First-principles data

formula & space group & system & method & result \\
\hline
tetragonal MoSi & No. 129 & - & PET-OMAD-S (machine-learned potential) & frequency of the lowest Γ-point optical mode (negative values denote imaginary frequencies) 207.1 1/cm; orientation-averaged linear thermal expansion coefficient α$_L$(300 K) 7.040 ppm/°C; basal-plane linear expansion coefficient α$_⊥$ at 300 K 6.402 ppm/°C; α$_c$ at 300 K 8.316 ppm/°C; Grüneisen parameter at 300 K 1.666; isobaric heat capacity C$_p$ at T = 300 K 44.40 J/(mol K) \\
trigonal Pt$_7$Ni$_2$ & No. 162 & at 7.5 GPa & PBEsol+DMFT & Sommerfeld constant 57.573 mJ/(mol K²) \\
orthorhombic La$_2$In$_5$Sn & No. 55 & - & DFT-r2SCAN & E$_{hull}$ 1 meV atom⁻¹; cohesive energy E$_c$ 3.49 eV atom⁻¹; electronic DOS g(E$_F$) 0.39 per eV per atom; γ$_{band}$ 7.28 mJ/(mol K²); density 7.40 g/cc; heat of formation with spin-orbit effects included -0.603 eV atom⁻¹ \\
trigonal LaMgIr$_2$Ge$_2$ & No. 164 & - & DFT-r2SCAN & E$_{hull}$ 76 meV atom⁻¹; cohesive energy E$_c$ 5.31 eV atom⁻¹; electronic DOS g(E$_F$) 0.60 per eV per atom; γ$_{band}$ 8.52 mJ/(mol K²); density 10.08 g/cc; heat of formation with spin-orbit effects included -0.692 eV atom⁻¹ \\